Calculated properties

r²SCAN predicts that cubic HfSn (P2<sub>1</sub>3, cubic) has a magnetic moment of 0.00 μB/formula unit.
r²SCAN predicts that monoclinic Ca<sub>3</sub>NiSn<sub>3</sub> (C2/m, monoclinic) has a net magnetic moment of 0.00 μB per formula unit.
r2SCAN+U gives orthorhombic GdNi<sub>2</sub>O<sub>5</sub> (Pbam, orthorhombic) (remark: the magnetic order is undecided) a total spin moment of 0.00 μB/formula unit.
r2SCAN+U predicts that CoNbO4 (I41md) has a total spin moment of 0.00 μB per formula unit.
r2SCAN+rVV10 predicts that orthorhombic LiPbInSe<sub>3</sub> (Cmcm, orthorhombic) has a magnetic moment of 0.00 μB/formula unit.
r2SCAN+rVV10 gives TaPb4Se2 (P3m1) a net moment of 0.00 μB/formula unit.
r2SCAN+rVV10 gives orthorhombic Cs<sub>2</sub>CdI<sub>4</sub> (Cmc2<sub>1</sub>, orthorhombic) a total magnetic moment of 0.00 μB/formula unit.
r²SCAN predicts that trigonal Sc<sub>2</sub>OsCl<sub>2</sub> (P-3m1, trigonal) has a total magnetic moment per formula unit of 0.81 μB.
r²SCAN gives orthorhombic Ba<sub>5</sub>PdTl<sub>2</sub> (Fmmm, orthorhombic) a total magnetic moment of 0.91 μB per formula unit.
r²SCAN predicts that tetragonal GeTe<sub>2</sub> (I4<sub>1</sub>/acd, tetragonal) has a magnetic moment of 0.00 μB per formula unit.
r²SCAN predicts that monoclinic UPu<sub>5</sub>P<sub>6</sub> (C2/m, monoclinic) has a magnetic moment of 27.62 μB/formula unit.
r²SCAN predicts that trigonal Li<sub>9</sub>Co<sub>8</sub>Al<sub>19</sub> (P-31m, trigonal) has a net moment of 0.00 μB/formula unit.
r2SCAN+rVV10 predicts that Ag3GaSnO5 (P31m) has a total magnetic moment per formula unit of 0.00 μB.
r²SCAN predicts that monoclinic SrGa<sub>2</sub>O<sub>4</sub> (P2<sub>1</sub>, monoclinic) has a total spin moment of 0.00 μB per formula unit.
PBEsol gives rhombohedral CrMn<sub>3</sub>S<sub>6</sub> (R-3, rhombohedral) a total spin moment per formula unit of 5.34 μB.
r²SCAN gives MgZn7Se8 (F-43m) a total magnetic moment of 0.00 μB/formula unit.
r²SCAN predicts that orthorhombic Ti<sub>4</sub>SiB<sub>6</sub> (Cmmm, orthorhombic) (remark: the magnetic order is undecided) has a net moment per formula unit of 0.56 μB.
r²SCAN gives hexagonal Sr<sub>3</sub>AuPO<sub>2</sub> (P6<sub>3</sub>/mmc, hexagonal) a total spin moment of 0.00 μB/formula unit.
r2SCAN+U+rVV10 gives cubic CsCrCl<sub>3</sub> (Pm-3m, cubic) a total spin moment per formula unit of 4.0 μB.
BEEF-vdW gives tetragonal Ti<sub>2</sub>WCr<sub>3</sub> (P4/mmm, tetragonal) (remark: another spin order may be lower) a magnetic moment of 1.44 μB per formula unit.
PBEsol predicts that orthorhombic GdScO<sub>3</sub> (remark: other calculations of this phase find no net moment) has a net magnetic moment of 7.0 μB/formula unit.
N12 predicts that HfV4Se10 (P-3m1) (remark: another spin order may be lower) has a total magnetic moment of 3.63 μB/formula unit.
r2SCAN+rVV10 gives tetragonal RhVS<sub>4</sub> (P4<sub>1</sub>22, tetragonal) (remark: the magnetic order is undecided) a total magnetic moment per formula unit of 0.02 μB.
r²SCAN predicts that B20 MnGe (remark: other calculations of this phase find no net moment) has a magnetic moment of 2.51 μB/formula unit.